Q: What does SevenNet-l3i5 (machine-learned potential) give for IrRh2Pt in I-4m2?
A: The bulk modulus is 293 GPa.

Task: estimate the DFT-r2SCAN result for LaPd7Bi2 in I4/mmm.
Answer: plasma frequency 3.62 eV, rms Fermi velocity 5.34 ×10⁵ m/s, resistivity times mean free path 22.6 ×10⁻¹⁶ Ω m², lowest plasma frequency 3.31 eV, highest plasma frequency 3.76 eV and resistivity times mean free path along best axis 20.2 ×10⁻¹⁶ Ω m²

Q: What does DFT-r2SCAN give for CaTiIrO6 in P-31c?
A: The volume is 12.6 Å³ per atom.

Task: estimate the DFT-r2SCAN result for U3Co4Ge7 in I4/mmm.
Answer: density 10.32 g/cm³, energy above competing phases 21 meV/atom, cohesive energy 4.83 eV/atom and states at Fermi level 0.72 per eV per atom

Q: What does r²SCAN+U give for GeVO4 in P-421m?
A: The density is 5.43 g/cm³ and the energy above competing phases is 1 meV/atom.

Task: estimate the DFT-r2SCAN result for Mg2Pt9Bi in P4/mmm.
Answer: mean Bader basin volume (Mg) 4.9 Å³, mean Bader basin volume (Pt) 18.3 Å³ and mean Bader basin volume (Bi) 16.4 Å³

Task: estimate the DFT-PBEsol result for ordered Mg0.5Zn0.5Se in P3m1 (-3% strain along [0001], no Poisson relaxation).
Answer: energy relative to the unstrained cell 7.383 meV/atom and uniaxial stress, positive in tension -2.962 GPa

Task: estimate the PET-OMat-S (machine-learned potential) result for ZnAlAsSe in R3m.
Answer: elastic constant C44 30.73 GPa, Poisson's ratio (Hill average) 0.260, longitudinal speed of sound in a polycrystal 4.939 km/s, transverse speed of sound in a polycrystal 2.813 km/s and elastic Debye temperature 324.7 K

Task: estimate the r²SCAN+rVV10 result for Hg13Te2 in P-3m1.
Answer: density 11.18 g/cm³, cohesive energy 0.96 eV/atom and states at Fermi level 0.20 per eV per atom

Task: estimate the DFT-r2SCAN result for MgRhSn in P4/nmm.
Answer: plasma frequency 4.59 eV, rms Fermi velocity 5.51 ×10⁵ m/s, resistivity times mean free path 14.2 ×10⁻¹⁶ Ω m², lowest plasma frequency 4.43 eV, highest plasma frequency 4.67 eV and resistivity times mean free path along best axis 13.8 ×10⁻¹⁶ Ω m²

Q: What does r²SCAN shifted to the HSE06 gap give for RaGa2As2O7 in R32?
A: The refractive index at long wavelengths is 1.74, the electronic permittivity is 3.02, the refractive index at 589 nm is 1.77, the birefringence at long wavelengths is 0.051, the birefringence at 589 nm is 0.057 and the Abbe number is 37.

Q: What does DFT-r2SCAN give for Y6P5F in C2/m?
A: The states at the Fermi level is 0.27 per eV per atom.

Q: What does DFT-r2SCAN give for LaMg2Rh2 in P4/mbm?
A: The states at the Fermi level per eV per atom of its element (La 5d) is 0.52, the states at the Fermi level per eV per atom of its element (La 4f) is 0.046 and the states at the Fermi level per eV per atom of its element (Rh 4d) is 0.19.

Q: What does DFT (LDA) give for BeZn3S2Se2 in Pm (remark: doubtful: it includes the strain energy of another functional's geometry)?
A: The formation energy is -0.78 eV per atom.

Q: What does HSE06 + SOC give for holes in the valence band of A-type yttrium oxide?
A: The Seebeck coefficient at 900 K (doping 1e+18 per cm³) is 782 μV/K, the Seebeck coefficient at 900 K (doping 1e+19 per cm³) is 584 μV/K, the Seebeck coefficient at 900 K (doping 1e+20 per cm³) is 391 μV/K and the Seebeck coefficient at 900 K (doping 1e+21 per cm³) is 223 μV/K.

Q: What does DFT-r2SCAN give for Ba2Ag(BO3)2 in C2/m (T/K = 600)?
A: The cubic forces at classical thermal displacements percent of harmonic is 22, the four phonon percent of heat carrying phonons scattering is 19 and the tunnelling percent of conductivity is 19.

Task: estimate the DFT-r2SCAN result for a neutral v_{Sn} center (next to 6 As) in Sn2AsTe in P-3m1 (supercell of 36 atoms).
Answer: mean outward shift of the defect site's first shell of neighbours 0.087 Å and largest shift of a host atom 0.129 Å

Task: estimate the r²SCAN+rVV10 result for palladium(100) on c-BN(110).
Answer: shortest distance across 2.09 Å and interface dipole -0.153 eV

Task: estimate the r²SCAN+rVV10 result for NaPaTe2 in R-3m.
Answer: states at Fermi level with spin-orbit coupling 0.48 per eV per atom

Q: What does r²SCAN+rVV10 give for La2LuSe3 in P-3m1?
A: The interband ε2 (0.5 eV) is 32, the interband ε2 (0.75 eV) is 9.3, the interband ε2 (1 eV) is 4.2, the interband ε2 (1.25 eV) is 2.6, the interband ε2 (1.5 eV) is 2.6 and the interband ε2 (2 eV) is 2.6.

Q: What does DFT-r2SCAN give for La2Zn3Ga5 in P-4m2?
A: The interband ε2 (0.5 eV) is 89, the interband ε2 (0.75 eV) is 58, the interband ε2 (1 eV) is 42, the interband ε2 (1.25 eV) is 35, the interband ε2 (1.5 eV) is 36 and the interband ε2 (2 eV) is 28.

Q: What does r²SCAN with HSE06 band edges give for a Ni_{Sc} center in Ni2Sc2O7 in Fd-3m?
A: The zero phonon line (electron capture at charge +1) is 1.30 eV, the relaxation energy (electron capture at charge +1) is 0.26 eV, the mean phonon energy (electron capture at charge +1) is 65 meV, the lower bound on the Huang Rhys factor (electron capture at charge +1) is 4.0, the classical barrier to nonradiative capture (electron capture at charge +1) is 1.03 eV and the emission peak if radiative (electron capture at charge +1) is 1.04 eV.

Task: estimate the DFT-HSE06 result for MgMn2Hg2Te5 in Imm2 (remark: not the ground state).
Answer: lowest optical phonon at the zone centre (negative if imaginary) 22.64 cm⁻¹

Q: What does r²SCAN+rVV10 give for Ba6Te3SeBr2 in C2/m?
A: The electrons per atom (filled shells, Ba 5p) is 6.0, the band centre from the Fermi level (filled shells, Ba 5p) is -14.99 eV, the electrons per atom (filled shells, Te 5s) is 1.8, the band centre from the Fermi level (filled shells, Te 5s) is -11.76 eV, the electrons per atom (filled shells, Te 5p) is 5.4 and the band centre from the Fermi level (filled shells, Te 5p) is -3.51 eV.

Task: estimate the r²SCAN+rVV10 result for NaScS2 in R-3m.
Answer: magnetic moment 0.00 μB per atom

Q: What does Boltzmann equation in the hybrid HSE06 give for Sr3PbHf4Ge4O20 in C2?
A: The share of the lattice thermal conductivity that is tunnelling between modes at 300 K by the Boltzmann equation in HSE06 is 36.31 %, the ratio of the best direction's lattice thermal conductivity to the worst's at 300 K by the Boltzmann equation in HSE06 is 1.23, the lattice thermal conductivity in its worst direction at 300 K by the Boltzmann equation in HSE06 is 1.42 W/(m K), the mean width of the phonons, as a share of their frequency, in HSE06 at 300 K is 3.7 % and the mean lattice thermal conductivity at 300 K by the Boltzmann equation in HSE06 is 1.55 W/(m K).

Q: What does DFT-r2SCAN give for Pt5AgP in P4/mmm (remark: has imaginary modes; without LO-TO splitting)?
A: The highest zone-center phonon is 325 cm⁻¹.

Task: estimate the r²SCAN+rVV10 with HSE06 band edges result for an O_{Se} center in Bi4(P2Se6)3 in P-1 (2i site at (0.17, 0.78, 0.3), under the growth conditions most favorable for the defect).
Answer: formation energy with Fermi level at valence band top (charge +1) 0.40 eV, formation energy with Fermi level at valence band top (charge 0) 0.49 eV and formation energy with Fermi level at valence band top (charge -2) 4.97 eV

Q: What does r²SCAN+rVV10 give for BaBiAuSe3 in P21/m?
A: The hole mass (along b) is 0.41 m_e and the hole mass (along a) is 4.9 m_e.

Task: estimate the DFT-r2SCAN result for HfTi2Ir2In3 in Amm2.
Answer: interband ε2 (3 eV) 18 and interband ε2 (5 eV) 12

Task: estimate the DFT-HSE06 result for Nb5Si3 in I4/mcm (+1.5% uniaxial strain along [100]).
Answer: density of states within about 0.4 eV of the Fermi level 0.330 states/eV per atom, energy relative to the unstrained cell 3.968 meV/atom and uniaxial stress, positive in tension 5.272 GPa

Task: estimate the DFT-HSE06 result for potassium dithioferrate in C2/c.
Answer: electronic permittivity 4.51, refractive index 2.12, birefringence 0.525, reflectance below the gap 0.129 and electronic polarisability 12.9 Å³ per formula unit